Calculated properties

According to r²SCAN+U, CoF5Fe (space group Immm) has a distance to the convex hull of 76 meV atom⁻¹ and a volumetric mass density of 3.82 g/cm³. According to hybrid DFT (HSE06), Cu2FePt3 (space group Cmmm) has a calculated band gap of 0.0 eV. According to r²SCAN + SOC, CdZn3O4 (space group P3m1) (remark: The undoped crystal's own electrons and holes change the coefficient by 10 μV/K or more up to 10¹⁸ per cm³ at 600 K and up to 10¹⁹ at 900 K, and the second set's often at heavier doping and lower temperature too. Those values, of which some even have their sign reversed, hang on the gap, and on giving electrons and holes the same relaxation time. r2SCAN usually makes a gap too narrow. HSE06 gives these bands a gap of 1.70 eV) has an intrinsic σ/τ at 600 K of 0.027 ×10¹⁸ per Ω m s and an intrinsic σ/τ at 900 K of 0.29 ×10¹⁸ per Ω m s. At the DFT (r2SCAN) level, Co3Rh2 (space group C2/m) shows a CIELAB lightness L* of 85, a CIELAB a* (+ red, − green) of -1, a CIE b* of 2 and a CIELAB chroma C* of 2. At the AM05 level, BaBrCaP (space group R3m) shows a calculated band gap of 1.6 eV. According to r²SCAN+rVV10, Ag3Bi8Ca4 (space group P-4m2) has a cell volume per atom of 28 A^3/atom. At the evGW0 level, Ga4O7Sn (space group Pmn21) shows a calculated band gap of 5.2 eV. At the DFT (r2SCAN) level, As4BrRb3Zn4 (space group P4/mmm) shows a r2SCAN electron-phonon resistivity at 300 K in the lowest-resistivity direction of 22.29 μΩ-cm, a maximum-to-minimum directional resistivity ratio from the r²SCAN functional of 1289.39, an electrical resistivity due to phonon scattering at 77 K, calculated with Ziman's formula and the r2SCAN functional of 6.56 μΩ-cm, a phonon-limited (1/ρ)(dρ/dT) at T = 300 K from r2SCAN of 0.348 % per K, a τ_Drude (300 K, r2SCAN) of 12.6 fs and a Drude plasma frequency calculated with r2SCAN of 3.40 eV. At the DFT-LDA level, Al4As4InSb (space group R3m) shows a mh* (harmonic average over directions) of 0.218 mₑ, a Hill shear modulus of 36.52 GPa, a Young's modulus (Voigt–Reuss–Hill average) of 92.61 GPa, a C11 of 121.5 GPa and a C12 of 41.50 GPa. According to DFT (r2SCAN), the Ir3Sn7 (321) surface (space group Im-3m) has a work function of 4.5 eV. According to DFT (r2SCAN), HfOPb2S3 (space group Immm) has a lowest q = 0 optical phonon frequency ν_opt (minus sign if imaginary) of -119.4 1/cm. At the vdW-DF2 level, the CGeTi3 (110) surface (space group Cmcm) (9.1 Å thick film) shows a work function of 3.9 eV. According to r²SCAN+rVV10 with HSE06 band edges, a Li_Mg center in Bi3LaMg3 (space group R-3) (at the defect's most favorable μ limit) has a defect formation energy E^f for a mid-gap Fermi level of 0.28 eV. According to DFT (r2SCAN), Pt2PdSi (space group Cmcm) has a cell volume per atom of 15 A^3/atom. According to DFT (PBEsol), La4Y4BiSb3 (space group I4mm) has a polycrystalline longitudinal elastic wave velocity vl of 3.878 km/s, a S-wave velocity of the polycrystalline material of 2.153 km/s and a Debye characteristic temperature from elastic data of 228.8 K. According to hybrid DFT (HSE06), LaCmCl6 (space group P-6) has a calculated band gap of 5.6 eV.